r²SCAN gives AgZn<sub>2</sub>GaS<sub>4</sub> (#121) (for T = 300 K) a κ<sub>lat</sub> of 4.6 W/m·K, an isotopically pure lattice thermal conductivity of 4.7 W/m·K, a lattice thermal conductivity including grain-boundary scattering (100 nm grains) of 2.5 W/m·K, a lattice thermal diffusivity of 2.5 mm²/s, a volumetric heat capacity at constant volume of 1.83 MJ/(m³ K) and a heat-capacity-weighted phonon–phonon linewidth in per cent of frequency of 1.7.
r²SCAN gives Ti<sub>4</sub>PTe<sub>5</sub> (#12) a V<sub>zz</sub>(P) of -1.67 ×10²¹ V/m² and an asymmetry parameter η of the P EFG tensor of 0.23.
r2SCAN+rVV10 gives Rb<sub>2</sub>CePaTe<sub>4</sub> (#10) a saturation magnetization of 0.11 T and a spin polarization at E<sub>F</sub> of 99 %.
r2SCAN+D4 predicts that Hg<sub>3</sub>Bi<sub>2</sub>Sb<sub>2</sub> (#166) has an area-normalized exfoliation energy of 32.0 meV/Å² and an exfoliation energy excluding the vdW contribution of 18.7 meV/Å².
r2SCAN+rVV10 predicts that ordered Ga<sub>0.75</sub>Al<sub>0.25</sub>Sb (#215) has an average linear thermal expansion coefficient at 300 K of 6.0 ppm/K, an average linear CTE (300–1000 K) of 6.5 ppm/K, a direction-averaged linear thermal expansivity at 300 K from a full quasi-harmonic calculation of 6.2 ppm/K, a thermodynamic Gruneisen parameter (300 K) of 0.74, a rate of pressure rise with temperature at constant volume at 300 K of 1.0 MPa/K and a relative volume increase due to zero-point motion of 0.34 % of volume.
r²SCAN predicts that Sb-121 Mossbauer data on TiPdSb (#62) has a Sb IS vs. InSb of 2.49 mm/s, an antimony nuclear quadrupole coupling e²Qq of -3.53 mm/s, a V<sub>zz</sub>(Sb) of 8.05 ×10²¹ V/m² and an asymmetry parameter η of the Sb EFG tensor of 0.39.
r²SCAN gives YZnAsO (R-3m) (at 600 K) an upper cut-off frequency enclosing 50% of the integrated spectral thermal conductivity κ(ω) for 100 nm grains of 67 cm⁻¹ and an upper cut-off frequency enclosing 90% of the integrated spectral thermal conductivity κ(ω) for 100 nm grains of 154 cm⁻¹.
r2SCAN+rVV10 predicts that α-Al(100) on top of tetragonal Cu<sub>2</sub>ZnSiTe<sub>4</sub>(001) (remark: this method failed a lab check: work of separation) has an interfacial work of separation of 0.953 J/m².
r2SCAN+rVV10 predicts that orthorhombic Nb<sub>5</sub>B<sub>6</sub>(010) on top of cubic GaP(110) has a shortest interatomic distance across the interface of 2.31 Å and an interfacial dipole shift of -0.97 eV.
r²SCAN gives SrZn<sub>2</sub>Ge<sub>2</sub> (#139) a reflectance (λ = 450 nm) of 46 %, a reflectance (λ = 550 nm) of 57 %, a reflectance (λ = 633 nm) of 66 % and a reflectance (λ = 650 nm) of 66 %.
PBEsol+SOC gives HfZrCoSi<sub>2</sub> (#119) a magnetic moment of 0.20 μ_B/atom.
r²SCAN predicts that Sr4CaSi2 (Pmc21) has a formation energy from the elements of -0.41 eV per atom.